{"compound": "SnNb2O6", "space_group": "C2/c", "method": "DFT (r2SCAN)", "shear modulus [GPa]": 59, "Young's modulus [GPa]": 150}
{"compound": "ordered Mg0.5Cd0.5As2", "space_group": "F222", "system": "superlattice with a 1 + 1 repeat", "method": "DFT (r2SCAN)", "mean electron mass [electron masses]": 0.17}
{"compound": "Li2MnCr2Ti2(PO4)6", "space_group": "P-1", "method": "r2SCAN+U", "field gradient Vzz (Li) [×10²¹ V/m²]": 0.147, "field gradient's asymmetry (Li)": 0.40, "quadrupole coupling size (Li) [MHz]": 0.142, "highest NQR line (Li) [MHz]": 0.073, "field gradient Vzz (Mn) [×10²¹ V/m²]": -4.12, "field gradient's asymmetry (Mn)": 0.63}
{"compound": "Ca2Mg2CuP3", "space_group": "P63/mmc", "method": "DFT (r2SCAN)", "nearest neighbours (Cu–P) [Å]": 2.39, "nearest neighbours (Mg–P) [Å]": 2.52, "nearest neighbours (Ca–P) [Å]": 2.98}
{"compound": "Lu15ScO24", "space_group": "C2", "method": "DFT (r2SCAN)", "remark": "signs depend on the cell's orientation", "electrons' part of the Pockels coefficient (r43) [pm/V]": -0.05, "electrons' part of the Pockels coefficient (r32) [pm/V]": -0.05, "electrons' part of the Pockels coefficient (r22) [pm/V]": 0.08, "electrons' part of the Pockels coefficient (r61) [pm/V]": 0.02, "electrons' part of the Pockels coefficient (r41) [pm/V]": -0.01, "electrons' part of the Pockels coefficient (r63) [pm/V]": -0.01}
{"compound": "Eu3ReO6(BO3)", "space_group": "P63", "method": "DFT (r2SCAN)", "states at Fermi level with spin-orbit coupling [per eV per atom]": 0.88}
{"compound": "chalcopyrite BeGeN2", "method": "DFT-PBEsol", "remark": "without LO-TO splitting", "top optical phonon [cm⁻¹]": 762}
{"compound": "AcAsS", "space_group": "P21/m", "method": "DFT (r2SCAN)", "bulk modulus [GPa]": 67}
{"compound": "LuIrSi", "space_group": "Pnma", "method": "r2SCAN with spin–orbit coupling", "remark": "The undoped crystal's own electrons and holes change the coefficient by 10 μV/K or more up to 10²¹ per cm³ at 300 K, up to 10²¹ at 600 K and up to 10²¹ at 900 K, and the second set's often at heavier doping and lower temperature too. Those values, of which some even have their sign reversed, hang on the overlap, and on giving electrons and holes the same relaxation time. HSE06 gives these bands no gap", "undoped carriers of each sign (300 K) [per cm³]": 1.7e+21, "undoped carriers of each sign (600 K) [per cm³]": 1.7e+21, "undoped carriers of each sign (900 K) [per cm³]": 1.8e+21}
{"compound": "Pb3O4 (red lead)", "space_group": "P42/mbc", "system": "Cr_Pb defect (6-fold site), 1 in every 12 substituted", "method": "hybrid DFT (HSE06)", "remark": "doubtful: it includes the strain energy of another functional's geometry", "substitution energy [eV]": -2.66}
{"compound": "Cu2MnGeTe2S2", "space_group": "C2", "method": "DFT (r2SCAN)", "distance to the next valence band of its spin [eV]": 0.01}
{"compound": "Y2ScN3", "space_group": "P-3m1", "system": "Zr on Sc's site, in the growth that favours it most", "method": "r2SCAN with HSE06 band edges", "remark": "further charges may be stable; Its formation energy is below zero at every Fermi level, so either the crystal takes up this defect in bulk, or a competing phase that would limit it isn't listed", "formation energy with Fermi level in mid gap [eV]": -1.12}